Computed values

According to r²SCAN+U, trigonal ScNi2Ac3O9 [P-3m1] has an enthalpy of formation of -2.9 eV atom⁻¹.
At the DFT (r2SCAN) level, monoclinic Zn3HgCdS3Te2 [Cm] shows an enthalpy of formation of -0.6 eV atom⁻¹.
At the SevenNet-0 (machine-learned potential) level, Rb2LiHgF6 [Fm-3m] shows an enthalpy of formation of -2.2 eV atom⁻¹.
At the r²SCAN+rVV10 level, orthorhombic EuFrSiS4 [P212121] shows an enthalpy of formation of -1.5 eV atom⁻¹.
According to DFT (PBEsol), orthorhombic AlIn3SbAs3 [Pmm2] has an enthalpy of formation of -0.2 eV atom⁻¹.
According to DFT (PBEsol), hexagonal Al3CoSc3Si2 [P-62m] has an enthalpy of formation of -0.8 eV atom⁻¹.
At the hybrid DFT (HSE06) level, Ta3MoSiP3 [Amm2] (remark: doubtful: it includes the strain energy of another functional's geometry) shows an enthalpy of formation of -0.8 eV atom⁻¹.
At the DFT (r2SCAN) level, a randomly substituted solid solution of Ti5Ge1.5Ga1.5 [P63/mcm] shows an enthalpy of formation of -0.6 eV atom⁻¹.
At the r²SCAN+rVV10 level, Pb2ZrO5 [P21/c] shows an enthalpy of formation of -2.1 eV atom⁻¹.
According to DFT (r2SCAN), monoclinic GaPt8Si2 [C2/m] has an enthalpy of formation of -0.5 eV atom⁻¹.
At the r²SCAN+rVV10 level, monoclinic Sn2Ca3SrO8 [Pm] shows an enthalpy of formation of -2.8 eV atom⁻¹.
At the PET-OMAD-S+D3(BJ) (machine-learned potential) level, monoclinic Ga5InTe3Se3 [Cm] shows an enthalpy of formation of -0.4 eV atom⁻¹.
At the PET-OMAD-S (machine-learned potential) level, orthorhombic Zn3Pt3Sc2Zr [Amm2] shows an enthalpy of formation of -0.9 eV atom⁻¹.
According to r²SCAN+rVV10, tetragonal SnHgAg2Te4 [I-42m] has an enthalpy of formation of -0.1 eV atom⁻¹.
According to PET-OMat-S (machine-learned potential), orthorhombic InGa3As2Bi2 [Pmm2] has an enthalpy of formation of -0.1 eV atom⁻¹.
According to TM, cubic Al4P3N [Pm-3m] has an enthalpy of formation of -0.2 eV atom⁻¹.
At the DFT (r2SCAN) level, rhombohedral MoNbV2C3 [R3m] shows an enthalpy of formation of -0.4 eV atom⁻¹.
At the r²SCAN+U level, rhombohedral MoGaF6 [R-3] shows an enthalpy of formation of -2.9 eV atom⁻¹.
According to DFT (r2SCAN), tetragonal Ga2PdNiLa [P4/nmm] has an enthalpy of formation of -0.7 eV atom⁻¹.
According to DFT (r2SCAN), orthorhombic Ni10ZrHf [Pmmm] has an enthalpy of formation of -0.3 eV atom⁻¹.
According to r²SCAN+rVV10, cubic Cd3MgS4 [P-43m] has an enthalpy of formation of -1.0 eV atom⁻¹.
At the r²SCAN+rVV10 level, orthorhombic BaLiAs2 [Pnma] shows an enthalpy of formation of -1.0 eV atom⁻¹.
According to r²SCAN+rVV10, monoclinic Tl2K2S3 [C2/m] has an enthalpy of formation of -0.8 eV atom⁻¹.
At the DFT (r2SCAN) level, a randomly substituted solid solution of V0.75Nb2.25B2 [P4/mbm] shows an enthalpy of formation of -0.7 eV atom⁻¹.
According to PET-OMat-S (machine-learned potential), rhombohedral Ga13C2 [R-3m] has an enthalpy of formation of 0.2 eV atom⁻¹.
At the DFT (r2SCAN) level, Ca16La7ZnSb8O48 [P1] shows an enthalpy of formation of -2.8 eV atom⁻¹.
According to DFT (r2SCAN), orthorhombic ZrYSi2 [Pmc21] has an enthalpy of formation of -0.9 eV atom⁻¹.
According to DFT (r2SCAN), SrMg3 [R-3m] has an enthalpy of formation of -0.1 eV atom⁻¹.
At the BEEF-vdW level, monoclinic Sn3Ca4As5 [Cm] shows an enthalpy of formation of -0.6 eV atom⁻¹.
According to r²SCAN+D3(BJ)-ATM, tetragonal Zr2CaSrN4 [P4mm] has an enthalpy of formation of -1.6 eV atom⁻¹.
At the DFT (r2SCAN) level, monoclinic PbSnGe4S2Te4 [Cm] shows an enthalpy of formation of -0.2 eV atom⁻¹.
According to DFT (r2SCAN), triclinic PdSr8Ba2 [P-1] has an enthalpy of formation of -0.1 eV atom⁻¹.